First-principles data

Formula, Space group, Theory, Remark, Result
WB, P21/m, HISS, -, cell volume 40.66 Å³; number of formula units Z 2
Ba4CdTe5, I4/mmm, PBEsol, -, cell volume 786.5 Å³; number of formula units Z 2
tin dioxide (SnO2), No. 137, PET-OMat-S+D3(BJ) (machine-learned potential), -, cell volume 69.95 Å³; number of formula units Z 2
ordered Mg0.4Cd0.6S0.6Te0.4, No. 160, r2SCAN, -, cell volume (hexagonal axes) 846.2 Å³; number of atoms in the cell 30; volume per atom 28.21 Å³
magnesium silver telluride MgAg2Te2, No. 164, AM05, -, cell volume (5 atoms) 124.7 Å³; volume per atom 24.94 Å³
scandium rhodium germanide ScRhGe, No. 189, PBEsol, -, cell volume 144.5 Å³; number of atoms in the cell 9; volume per atom 16.06 Å³
ordered ZnTe0.5Se0.5, No. 26, Stillinger-Weber (force field), -, cell volume (8 atoms) 205.0 Å³; volume per atom 25.62 Å³
niobium telluride NbTe3, No. 63, r2SCAN+rVV10, -, cell volume (16 atoms) 430.7 Å³
VZn, P21/m, optPBE-vdW, -, cell volume 55.48 Å³; number of formula units Z 2; volume per atom 13.87 Å³
beta-silicon nitride, -, GFN1-xTB (tight binding), -, cell volume (Z = 2) 158.6 Å³; volume per atom 11.33 Å³
copper(III) fluoride (CuF3), No. 167, r2SCANh, -, cell volume (hexagonal axes) 261.4 Å³; number of formula units Z 6; volume per atom 10.89 Å³
indium gallium aluminum arsenide InGaAlAs3, No. 156, PET-MAD-S 1.6+D3(BJ) (machine-learned potential), -, cell volume (Z = 1) 145.8 Å³
ordered Hg0.2Cd0.8S0.6Se0.4, No. 44, PET-MAD-S 1.6 (machine-learned potential), -, cell volume (20 atoms) 537.4 Å³
Li2Sr8B20O36(B2O5)(OH)2, No. 2, r2SCAN, -, cell volume (77 atoms) 798.5 Å³
Mg2Mn2SeTe3, No. 115, PET-OMat-S (machine-learned potential), not the ground state, cell volume 252.8 Å³; number of formula units Z 1; volume per atom 31.60 Å³
Ti-W compound Ti4W, No. 11, EAM (force field), -, cell volume 174.3 Å³; number of atoms in the cell 10; volume per atom 17.43 Å³